DFT results

Calculations on RhSn<sub>2</sub> (space group Pnma, No. 62) with r²SCAN yield a conventional cell volume (Z = 4) of 242.3 Å³ and a volume per atom of 20.20 Å³.

Calculations on HfZr<sub>2</sub>TiN<sub>4</sub> (space group Cm, No. 8) with GGA-PBE yield a unit cell volume of 366.1 Å³, a number of formula units Z of 4 and a volume per atom of 11.44 Å³.

Calculations on α-Zr (space group P63/mmc) with HISS yield a cell volume (2 atoms) of 47.45 Å³.

Calculations on Ru<sub>5</sub>GeSi<sub>4</sub> (space group P4/mmm, No. 123) with TM yield a cell volume of 125.9 Å³ and a number of formula units Z of 1.

Calculations on Co<sub>2</sub>Zn<sub>2</sub>Ge (space group P-3m1, No. 164) with SevenNet-0 (machine-learned potential) yield a cell volume of 68.84 Å³ and a number of atoms in the cell of 5.

With PBE+U, we obtain for Li<sub>2</sub>CoFeF<sub>7</sub> (space group Imma, No. 74) a unit cell volume of 539.0 Å³, a number of atoms in the cell of 44 and a volume per atom of 12.25 Å³.

Calculations on IrSe<sub>2</sub>Br (space group Pnma, No. 62) with r2SCAN+D4 yield a unit cell volume of 340.0 Å³ and a number of atoms in the cell of 16.

With r2SCAN+D3(BJ), we obtain for Sn<sub>4</sub>GeSSe<sub>9</sub> (space group Cm, No. 8) a volume of the unit cell (30 atoms) of 759.2 Å³.

Calculations on Al<sub>7</sub>As<sub>2</sub>Sb<sub>5</sub> (space group R3m, No. 160) with r²SCAN yield a volume of the unit cell (hexagonal axes) of 1156 Å³ and a number of formula units Z of 3.

With r²SCAN, we obtain for CaNi2PtAl2 (space group Cmmm) a unit cell volume of 188.1 Å³, a number of atoms in the cell of 12 and a volume per atom of 15.68 Å³.

Calculations on Rb<sub>3</sub>AgTe<sub>2</sub> (space group R-3c, No. 167) with r2SCAN+rVV10 yield a volume of the conventional unit cell (hexagonal axes) of 1649 Å³, a number of atoms in the cell of 36 and a volume per atom of 45.80 Å³.

With GGA-PBE, we obtain for MnFeNi<sub>4</sub>Pd<sub>2</sub> (space group P-4m2, No. 115) a conventional cell volume of 100.4 Å³ and a number of atoms in the cell of 8.

Calculations on Cd<sub>2</sub>SSe (space group Pmc2<sub>1</sub>, No. 26) with PET-OMat-S (machine-learned potential) yield a unit cell volume of 223.9 Å³, a number of formula units Z of 2 and a volume per atom of 27.99 Å³.

With r²SCAN, we obtain for Pb<sub>2</sub>CdSnS<sub>4</sub> (space group R-3m, No. 166) a cell volume (hexagonal axes, Z = 3) of 586.3 Å³ and a volume per atom of 24.43 Å³.

With GGA-PBEsol, we obtain for K<sub>2</sub>NaVO<sub>8</sub> (space group I-42m, No. 121) a unit cell volume of 316.3 Å³, a number of formula units Z of 2 and a volume per atom of 13.18 Å³.

With rVV10, we obtain for ZrTi<sub>2</sub>S<sub>3</sub>Se<sub>3</sub> (space group P3m1, No. 156) a unit-cell volume of 200.5 Å³ and a number of atoms in the cell of 9.